Calculated properties

Task: estimate the r2SCAN+rVV10 result for MgGeAs2(110) [I-42d] on AlGaAs2(100) [P-4m2] [zincblende (110)].
Answer: work of separation 1.73 J/m², shortest distance across 2.41 Å and interface dipole -0.191 eV

Q: What does r2SCAN+rVV10 give for AlN(10-10) [P63mc] on MgAl2C2(10-11) [P-3m1]?
A: The work of separation is 1.48 J/m², the shortest distance across is 1.93 Å and the interface dipole is 0.0280 eV.

Task: estimate the r2SCAN+rVV10 result for BaCu2Se2(101) [Pnma] on GeSb2Te4(0001) [R-3m].
Answer: work of separation 0.399 J/m² and shortest distance across 2.66 Å

Q: What does r2SCAN+rVV10 give for HfN(100) [Fm-3m] on LaAsTe(001) [Pnma] (remark: this method failed a lab check: work of separation)?
A: The work of separation is 1.19 J/m².

Task: estimate the r2SCAN+rVV10 result for P-3m1 MgCl2(0001) on Fm-3m Cs2TeCl6(111).
Answer: work of separation 0.202 J/m², shortest distance across 3.75 Å and interface dipole 0.0742 eV

Q: What does r2SCAN+rVV10 give for SnTe(110) [Fm-3m] on CuGaSe2(110) [I-42d]?
A: The work of separation is 0.404 J/m², the shortest distance across is 2.68 Å and the interface dipole is -0.497 eV.

Q: What does r2SCAN+rVV10 give for Mg2NF(101) [I41/amd] on LiO(0001) [P63/mmc]?
A: The work of separation is 1.26 J/m², the shortest distance across is 2.00 Å and the interface dipole is 0.652 eV.

Q: What does r2SCAN+rVV10 give for Sn(100) [I41/amd] on NiSi2(111) [Fm-3m]?
A: The work of separation is 1.37 J/m², the shortest distance across is 2.72 Å and the contact potential is -0.46 eV.

Task: estimate the r2SCAN+rVV10 result for SrO(100) [Fm-3m] on GeSb2Te4(0001) [R-3m].
Answer: work of separation 0.345 J/m², shortest distance across 3.49 Å and interface dipole -0.569 eV

Task: estimate the r2SCAN+rVV10 result for Zn2V2O7(110) [C2/m] on ZrO2(110) [P21/c].
Answer: work of separation 1.53 J/m², shortest distance across 1.90 Å and interface dipole 1.67 eV

Q: What does r2SCAN+rVV10 give for P63/mmc Ru2B3(10-10) on Cmcm YSi(010)?
A: The work of separation is 3.05 J/m², the shortest distance across is 2.07 Å and the contact potential is 2.64 eV.

Q: What does r2SCAN+rVV10 give for ZnPdF6(01-12) [R-3] on InGaZnO4(11-20) [R3m]?
A: The work of separation is 0.75 J/m², the shortest distance across is 1.84 Å and the interface dipole is 1.42 eV.